First-principles data

When AsP3 (space group Pm) is calculated with DFT-HSE06, the computed Eg is 0.40 eV. We ran r2SCAN+D3(BJ) on orthorhombic Ba₃Sn₂O₇ (space group Cmmm) (biaxially strained by +1% in the (001) plane) and found that its ⟨ε∞⟩ is 4.070 and its long-wavelength index of refraction (isotropic average) is 2.017.